| formula | space group | theory | result |
|---|---|---|---|
| tetragonal PdTaGe | P4/nmm, no. 129 | r2SCAN+rVV10 | unit cell volume 100.3 Å³; number of atoms in the cell 6 |
| cubic Co₃Zr₂Sc₂ | I2₁3, no. 199 | r2SCAN | unit cell volume (Z = 4) 482.4 Å³ |
| rhombohedral GaCuMgSr | R3m, no. 160 | MACE-MPA-0 (machine-learned potential) | unit-cell volume (hexagonal axes, Z = 3) 301.9 Å³ |
| Na2ZnSiTe4 | C2 | r2SCAN+rVV10 | volume of the unit cell (16 atoms) 491.0 Å³ |
| Li3Pd2Au | P-3m1 | r2SCAN | unit cell volume (6 atoms) 86.16 Å³ |
| VRe | P21/m | r2SCAN | volume of the conventional unit cell (4 atoms) 55.66 Å³ |
| rhombohedral Al₃Ga₄PAs₆ | R3m, no. 160 | GFN1-xTB (tight binding) | unit cell volume (hexagonal axes, 42 atoms) 958.1 Å³; volume per atom 22.81 Å³ |
| NbCr4Mo5 | P4/mmm | r2SCAN | unit cell volume (Z = 1) 141.8 Å³; volume per atom 14.18 Å³ |
| trigonal Sn₄NiAuPd₂ | P3̄m1, no. 164 | PBEsol | unit cell volume (8 atoms) 156.6 Å³ |
| monoclinic ordered Cd₀.₇₅Zn₀.₂₅Te₀.₅Se₀.₅ | Pm, no. 6 | PET-OMAD-S+D3(BJ) (machine-learned potential) | conventional cell volume 228.1 Å³; number of atoms in the cell 8; volume per atom 28.52 Å³ |
| Hg3BeTe4 | P-43m | r2SCAN+rVV10 | unit cell volume (Z = 1) 249.4 Å³ |
| antifluorite magnesium stannide | Fm3̄m, no. 225 | optB86b-vdW | unit cell volume (Z = 4) 311.8 Å³ |